Computed values

Interstitial Ba in BaB2Se4 (Cccm, No. 66) was studied in HSE06 (remark: further charges may be stable), where its transition level above valence band (+2/+1) equals 1.70 eV and its transition level below conduction band (+2/+1) equals 0.84 eV.
Y4GeTeS2 (P2/m, No. 10) was studied in r2SCAN, where its mean Bader charge (Y) equals 1.73 e, its mean Bader charge (Ge) equals -2.13 e, its mean Bader charge (Te) equals -1.46 e and its mean Bader charge (S) equals -1.66 e.
A neutral vacancy on the Mo sublattice (site 1 of 2) in VMo2TaS8 (Pmm2, No. 25) (calculated in a cell of 24 atoms) was studied in PBEsol+DMFT, where its largest lasting moment of a d shell in the paramagnet equals 0.342 μB and its largest instantaneous moment of a d shell equals 1.768 μB.
ordered In0.25Ga0.5Al0.25As (R3m, No. 160) was studied in HSE06, where its calculated band gap equals 1.1 eV.
ReIrB4 (Pmma) was studied in r2SCAN, where its volume equals 9 Å³/atom.
Fd-3m Si(100) on P212121 As2O5(100) was studied in r2SCAN+rVV10 with HSE06 band edges, where its valence offset (film less substrate) equals 3.29 eV and its conduction offset (film less substrate) equals 0.62 eV.
Within r2SCAN, ScRhGa2 (Cmcm) is found to have an absorption of a small sphere in water (400 to 700 nm) of 18 μm²/μm³ and an absorption of a small sphere in water (700 to 1350 nm) of 6.2 μm²/μm³.
Hole carriers in Bi4GeTe7 (P-3m1, No. 164) was studied in HSE06 with spin–orbit coupling, where its Seebeck coefficient at 600 K (doping 1e+19 per cm³) equals 112 μV/K and its Seebeck coefficient at 600 K (doping 1e+20 per cm³) equals 165 μV/K.
BaCa2Zn4 (Immm, No. 71) was studied in r2SCAN, where its reflectance (450 nm) equals 62 %, its reflectance (550 nm) equals 69 %, its reflectance (633 nm) equals 72 % and its reflectance (650 nm) equals 72 %.
The (101) surface of Nb2Cu (I4/mcm, No. 140) (film 3.8 angstroms in thickness) was studied in r2SCAN+SOC, where its density of states within about 0.2 eV of the Fermi level equals 0.963 states/eV per atom.
In2AlP3 (I-4m2, No. 119) was studied in r2SCAN (remark: signs depend on the cell's orientation), where its ions' part of the Pockels coefficient (r51) equals 0.39 pm/V and its ions' part of the Pockels coefficient (r13) equals 0.55 pm/V.
CsRbGeCl4 (I4mm) was studied in r2SCAN, where its r2SCAN gap without the coupling equals 1.69 eV.